Computed values

C12H6N2S3 (#2) by r2SCAN+rVV10 → enthalpy of formation 0.13 eV/atom